Simulation summary

Q: What does r2SCAN+U give for Cr3LaO6 in Cmcm, no. 63?
A: The cell volume (40 atoms) is 508.4 Å³ and the volume per atom is 12.71 Å³.

Q: What does r2SCAN meta-GGA give for RbCdBr3 (rubidium cadmium tribromide) in Pm-3m, no. 221?
A: The volume of the unit cell is 167.2 Å³, the number of formula units Z is 1 and the volume per atom is 33.44 Å³.